tetragonal Ag2Cu5 [I4/mmm, tetragonal]
functional: r²SCAN
calculated bandgap energy: 0.0 eV

Yb2O2Te [P-3m1]
functional: HSE
calculated bandgap energy: 0.0 eV

tetragonal UPdSb2 [P4/nmm, tetragonal]
functional: r²SCAN
calculated bandgap energy: 0.0 eV

orthorhombic Tl2AgBrCl3 [Amm2, orthorhombic]
functional: HSE
calculated bandgap energy: 0.9 eV